{"formula": "Ag2MnPbSe4", "sg": "I-42m", "xc": "DFT (LDA)", "remark": "another spin order may be lower", "net moment per formula unit [μB]": 3.61}
{"formula": "H2 Rh1 Ta2", "sg": "I4/mmm", "xc": "DFT (r2SCAN)", "total magnetic moment [μB/formula unit]": 0.00}
{"formula": "CaGd2Te2S2", "sg": "R-3m", "xc": "r²SCAN+D3", "total magnetic moment [μB per formula unit]": 0.00}
{"formula": "α-ZrI2", "sg": "P21/m", "xc": "r²SCAN+rVV10", "magnetic moment [μB per formula unit]": 0.00}
{"formula": "F6 Hg1 Rb2 Ru1", "sg": "Fm-3m", "xc": "DFT-PBEsol", "remark": "another spin order may be lower", "magnetic moment [μB per formula unit]": 2.0}
{"formula": "Al6 Cu5", "sg": "Immm", "xc": "DFT (r2SCAN)", "net moment [μB per formula unit]": 0.00}
{"formula": "As2 Fe2 K1", "sg": "I4/mmm", "xc": "DFT (r2SCAN)", "magnetic moment [μB/formula unit]": 0.00}
{"formula": "Fe8 Pt4 Si1 Sn4", "sg": "I4/m", "xc": "DFT-PBE", "remark": "another spin order may be lower", "total magnetic moment [μB per formula unit]": 18.90}
{"formula": "P1 Pb2 Pt6", "sg": "I4/mmm", "xc": "DFT-PBE", "total spin moment [μB/formula unit]": 0.00}
{"formula": "La4Ga6O15", "sg": "Ima2", "xc": "DFT (r2SCAN)", "net moment [μB per formula unit]": 0.00}
{"formula": "iron(III) fluoride", "sg": "Pm-3m", "xc": "DFT (LDA)", "remark": "other calculations of this phase find no net moment", "total spin moment [μB/formula unit]": 4.63}
{"formula": "Ga2 In1 P4 Ti1", "sg": "P-42m", "xc": "hybrid DFT (HSE06)", "remark": "another spin order may be lower", "magnetic moment per formula unit [μB]": 1.00}
{"formula": "Ge4 Se1 Th5", "sg": "Immm", "xc": "DFT (r2SCAN)", "magnetic moment [μB/formula unit]": 0.00}
{"formula": "monoclinic cerium niobate", "xc": "hybrid DFT (HSE06)", "total magnetic moment per formula unit [μB]": 1.00}
{"formula": "N12 Nb7 Ti1", "sg": "Pmm2", "xc": "DFT (r2SCAN)", "net magnetic moment [μB/formula unit]": 0.00}
{"formula": "Co1 Ga4 Mg1", "sg": "I4/mcm", "xc": "DFT-PBE", "magnetic moment [μB per formula unit]": 0.00}
{"formula": "As1 Ga1 Hg1 Po1", "sg": "P3m1", "xc": "DFT (r2SCAN)", "total magnetic moment per formula unit [μB]": 0.00}
{"formula": "Co1 Rh1 Ru1", "sg": "I4mm", "xc": "DFT-PBE", "remark": "doubtful; another spin order may be lower", "net magnetic moment [μB per formula unit]": 0.81}
{"formula": "Cr2ReO6", "sg": "P42/mnm", "xc": "r²SCAN+U", "magnetic moment per formula unit [μB]": 7.00}
{"formula": "Fe1 Ni2 O6 Pd1", "sg": "R3", "xc": "r²SCAN+U", "net magnetic moment per formula unit [μB]": 2.0}
{"formula": "ferrous pseudobrookite (iron dititanate)", "xc": "hybrid DFT (HSE06)", "remark": "other calculations of this phase find no net moment", "net moment [μB per formula unit]": 4.0}
{"formula": "Ni1 O6 Rh1 Sr3", "sg": "R-3c", "xc": "DFT (r2SCAN)", "magnetic moment per formula unit [μB]": 1.00}
{"formula": "Ba1 Ca2 O7 Ti2", "sg": "I4/mmm", "xc": "DFT (r2SCAN)", "net moment [μB/formula unit]": 0.00}
{"formula": "As4 Co3 La2 Pt1", "sg": "P-4m2", "xc": "DFT (r2SCAN)", "total magnetic moment per formula unit [μB]": 0.00}
{"formula": "SrSbSe2I", "sg": "Pnma", "xc": "DFT (r2SCAN)", "magnetic moment [μB per formula unit]": 0.00}
{"formula": "Fe4 Mn4 Pd1", "sg": "I4/mmm", "xc": "DFT-PBEsol", "remark": "doubtful; another spin order may be lower", "total magnetic moment per formula unit [μB]": 3.61}
{"formula": "Co3 Cr1 V4", "sg": "P4/mmm", "xc": "DFT (r2SCAN)", "remark": "another spin order may be lower", "total magnetic moment [μB per formula unit]": 5.01}
{"formula": "F6 Mn1 Ru1", "sg": "P-1", "xc": "DFT (r2SCAN)", "total magnetic moment [μB/formula unit]": 3.00}
{"formula": "Gd1 Ge2 Mn1 O7", "sg": "Cmme", "xc": "PBE+U", "remark": "other calculations of this phase find no net moment", "total spin moment [μB per formula unit]": 11.0}
{"formula": "yttrium diselenide", "sg": "P4/nmm", "xc": "DFT-PBE", "magnetic moment [μB per formula unit]": 0.00}
{"formula": "Ag1 Au1 S1", "sg": "Cmcm", "xc": "r²SCAN+rVV10", "total spin moment per formula unit [μB]": 0.00}
{"formula": "Mn1 Se2 Zn1", "sg": "P-4m2", "xc": "optB86b-vdW", "remark": "not the ground state", "magnetic moment [μB/formula unit]": 5.00}